We ran r2SCAN on Dy2OsB6 (Pbam) and found that its unscreened Drude plasma frequency ħω_p is 1.70 eV, its minimum unscreened plasma energy over polarizations is 1.25 eV, its energy of the lowest plasmon mode is 20.24 eV, its opaque-surface solar absorptance α_sol is 56 %, its fraction of daylight transmitted by a 10-nm-thick film is 27 % and its spectral width of the hyperbolic regime is 0.00 eV. We ran PBEsol on a neutral tin vacancy (VSn) (6-fold site) in Mn₃Sn₂S₂ (R3̄m) (28-atom cell, μi = μi(pure element)) and found that its formation energy is 2.94 eV. We ran r2SCAN on β-Ti3Au (Pm-3n) and found that its ωp is 2.62 eV, its root-mean-square Fermi velocity is 2.24 ×10⁵ m/s and its bulk resistivity × electron mean free path is 17.1 ×10⁻¹⁶ Ω m². We ran r2SCAN on AlSiPN₄ (P2₁/m) and found that its magnetic moment per atom is 0.00 μB per atom.